formula  space group  method  result
NiGe₂  Fm3̄m  DFT-LDA  unit-cell volume (Z = 4) 177.0 Å³; volume per atom 14.75 Å³
Na₃AsS₄  R3c  r²SCAN  cell volume V (hexagonal axes, Z = 6) 1055 Å³; volume per atom 21.98 Å³
Zn2EuSb2  P-3m1  r²SCAN  volume of the unit cell (5 atoms) 131.8 Å³
CaSc₂Ti₂Rh₅  P4/mmm  r²SCAN  unit cell volume (Z = 1) 165.7 Å³
Sc₃Ni₂Si₃  Cmcm  r²SCAN  unit cell volume 499.5 Å³; number of atoms in the cell 32; volume per atom 15.61 Å³
Mg₈Hg₁₆Cd₇ZnS₃₂  I4̄2m  HSEsol  unit cell volume 3075 Å³; number of formula units Z 2; volume per atom 24.02 Å³
UWC₂  Pnma  r2SCAN+D3(BJ)  unit cell volume (16 atoms) 198.0 Å³
AcRh2P2  I4/mmm  r²SCAN  volume of the conventional unit cell 188.3 Å³; number of formula units Z 2